DFT results

KCr2F7 (Cmmm); PET-OMat-S (machine-learned potential) (remark: not the ground state; without LO-TO splitting); highest phonon wavenumber at q = 0 (without LO–TO splitting): 561 1/cm
TaO2H (R3m); rVV10 (remark: without LO-TO splitting); highest phonon wavenumber at q = 0 (without LO–TO splitting): 2072 1/cm
AuCuGa2O4 (P-6m2); HSE06 hybrid DFT (remark: without LO-TO splitting); highest phonon wavenumber at q = 0 (without LO–TO splitting): 749 1/cm
K2NaCaF6 (Fm-3m), at 6 GPa; HSE06 hybrid DFT (remark: without LO-TO splitting); highest phonon wavenumber at q = 0 (without LO–TO splitting): 504 1/cm
Bi2O2Se (bismuth oxyselenide) (I4/mmm), biaxially strained by +2% in the (100) plane; PET-OMat-S (machine-learned potential) (remark: without LO-TO splitting); highest phonon wavenumber at q = 0 (without LO–TO splitting): 406 1/cm
Sr4HfO6 (R-3c); r2SCAN meta-GGA (remark: without LO-TO splitting); highest phonon wavenumber at q = 0 (without LO–TO splitting): 627 1/cm
HfZrO4 (Pmmn); r2SCAN meta-GGA (remark: without LO-TO splitting); highest phonon wavenumber at q = 0 (without LO–TO splitting): 668 1/cm
AgTlSe2O8 (C2/m); DFT (PBEsol) (remark: without LO-TO splitting); highest phonon wavenumber at q = 0 (without LO–TO splitting): 878 1/cm
PbB2ZrS3O3 (P1); DFT (PBEsol) (remark: without LO-TO splitting); highest phonon wavenumber at q = 0 (without LO–TO splitting): 1248 1/cm
SnPt2S4Se2 (P3m1); r2SCAN+D3(BJ) (remark: without LO-TO splitting); highest phonon wavenumber at q = 0 (without LO–TO splitting): 345 1/cm
TaNbMo2C3 (R3m); PET-MAD-S 1.6 (machine-learned potential) (remark: without LO-TO splitting); highest phonon wavenumber at q = 0 (without LO–TO splitting): 690 1/cm
ordered Cd0.75Hg0.25Te (R3m); HSE06 hybrid DFT (remark: without LO-TO splitting); highest phonon wavenumber at q = 0 (without LO–TO splitting): 155 1/cm
Ga2NpF6 (P-3m1); r2SCAN+rVV10 (remark: has imaginary modes; without LO-TO splitting); highest phonon wavenumber at q = 0 (without LO–TO splitting): 532 1/cm
CdSiBr6 (R-3); DFT (PBEsol) (remark: without LO-TO splitting); highest phonon wavenumber at q = 0 (without LO–TO splitting): 306 1/cm
CsZn4BiAs2 (P4/mmm); r2SCAN meta-GGA (remark: without LO-TO splitting); highest phonon wavenumber at q = 0 (without LO–TO splitting): 215 1/cm
TiPt2In (Fm-3m), lattice fixed to that of TiNi2In; GAM (remark: without LO-TO splitting); highest phonon wavenumber at q = 0 (without LO–TO splitting): 260 1/cm